Computed values

Mo₂SiP (space group #187) | PET-MAD-S 1.6 (machine-learned potential) | frequency of the lowest Γ-point optical mode (negative values denote imaginary frequencies): 193.3 cm^-1
AlGaInAs₃ (space group #156) | PET-MAD-S 1.6+D3(BJ) (machine-learned potential) | frequency of the lowest Γ-point optical mode (negative values denote imaginary frequencies): 46.53 cm^-1
AlGaN₂ (space group #156) | DFT (PBEsol) | frequency of the lowest Γ-point optical mode (negative values denote imaginary frequencies): 181.2 cm^-1 | orientation-averaged phonon thermal conductivity at 300 K: 169.6 W/(m K) | phonon thermal conductivity perpendicular to the c-axis at 300 K: 192.5 W/(m K) | lattice thermal conductivity κ_L along c at 300 K: 123.7 W/(m K) | average lattice thermal conductivity of the isotopically pure crystal at 300 K: 181.6 W/(m K)
HfZrCAs (space group P4/mmm) | DFT (r2SCAN) | frequency of the lowest Γ-point optical mode (negative values denote imaginary frequencies): -75.35 cm^-1